At the r²SCAN shifted to the HSE06 gap level, BaMnSi2S6 in C2/c shows a RI (long-wavelength limit) of 2.30, an electronic dielectric constant of 5.29, a real part of the complex refractive index at 589 nm of 2.40, a long-wavelength birefringence of 0.056, a double refraction for 589 nm light of 0.069 and an Abbe coefficient of 17. According to r²SCAN shifted to the HSE06 gap, ordered Rb0.25Li0.75ZnF3 in Im-3, #204 has a RI (long-wavelength limit) of 1.48, an electronic dielectric constant of 2.20, a real part of the complex refractive index at 589 nm of 1.49, an Abbe coefficient of 94, an absorption threshold for vertical transitions at α = 1 μm⁻¹ of 8.20 eV and a theoretical optical absorption onset relative to Eg of 1.48 eV. At the r²SCAN shifted to the HSE06 gap level, FrAlO2 in Fd-3m, #227 shows a RI (long-wavelength limit) of 1.80, an electronic dielectric constant of 3.24, a real part of the complex refractive index at 589 nm of 1.82, an Abbe coefficient of 52, an absorption threshold for vertical transitions at α = 1 μm⁻¹ of 6.49 eV and a theoretical optical absorption onset relative to Eg of 0.87 eV. According to r²SCAN shifted to the HSE06 gap, Mg4TiN4 in P-1, #2 has a RI (long-wavelength limit) of 2.30, an electronic dielectric constant of 5.30, a real part of the complex refractive index at 589 nm of 2.41, a long-wavelength birefringence of 0.091, a double refraction for 589 nm light of 0.098 and an Abbe coefficient of 15. At the r²SCAN+U shifted to the HSE06 gap level, Mn3Cr3W2O16 in P1, #1 shows a RI (long-wavelength limit) of 2.39, an electronic dielectric constant of 5.71, a real part of the complex refractive index at 589 nm of 2.68, a long-wavelength birefringence of 0.133, a double refraction for 589 nm light of 0.262 and an absorption threshold for vertical transitions at α = 1 μm⁻¹ of 2.00 eV. According to r²SCAN shifted to the HSE06 gap + SOC, RbSrHgBi in F-43m, #216 has a RI (long-wavelength limit) of 4.57, an electronic dielectric constant of 20.9, a real part of the complex refractive index at 589 nm of 2.14, an absorption threshold for vertical transitions at α = 1 μm⁻¹ of 0.67 eV, a theoretical optical absorption onset relative to Eg of 0.00 eV and an absorption threshold for vertical transitions at α = 10 μm⁻¹ of 0.94 eV. At the r²SCAN shifted to the HSE06 gap level, KNaNpO3 in P21/m, #11 shows a RI (long-wavelength limit) of 1.84, an electronic dielectric constant of 3.40, a real part of the complex refractive index at 589 nm of 1.90, a long-wavelength birefringence of 0.159, a double refraction for 589 nm light of 0.215 and an Abbe coefficient of 14. At the r²SCAN shifted to the HSE06 gap level, Y2MnO2Se2 in C2/m, #12 shows a RI (long-wavelength limit) of 2.45, an electronic dielectric constant of 6.02, a real part of the complex refractive index at 589 nm of 2.58, a long-wavelength birefringence of 0.195, a double refraction for 589 nm light of 0.254 and an Abbe coefficient of 14. According to r²SCAN+rVV10 shifted to the HSE06 gap, Cs2LiSmBr6 in Fm-3m, #225 (remark: 4f levels left out) has a RI (long-wavelength limit) of 1.81, an electronic dielectric constant of 3.27, a real part of the complex refractive index at 589 nm of 1.85, an Abbe coefficient of 31, an absorption threshold for vertical transitions at α = 1 μm⁻¹ of 5.34 eV and a theoretical optical absorption onset relative to Eg of 0.16 eV. At the r²SCAN+rVV10 shifted to the HSE06 gap level, C14H12F2N6O2S in P-1, #2 shows a RI (long-wavelength limit) of 1.76, an electronic dielectric constant of 3.09, a real part of the complex refractive index at 589 nm of 1.80, a long-wavelength birefringence of 0.280, a double refraction for 589 nm light of 0.314 and an Abbe coefficient of 23. According to r²SCAN shifted to the HSE06 gap, NaNF in P21/c, #14 has a RI (long-wavelength limit) of 1.35, an electronic dielectric constant of 1.83, a real part of the complex refractive index at 589 nm of 1.36, a long-wavelength birefringence of 0.119, a double refraction for 589 nm light of 0.125 and an Abbe coefficient of 74. According to r²SCAN+rVV10 shifted to the HSE06 gap, NaAuNpTe3 in Cmcm, #63 has a RI (long-wavelength limit) of 3.21, an electronic dielectric constant of 10.3, a real part of the complex refractive index at 589 nm of 3.34, a long-wavelength birefringence of 0.312, a double refraction for 589 nm light of 0.535 and an absorption threshold for vertical transitions at α = 1 μm⁻¹ of 1.35 eV.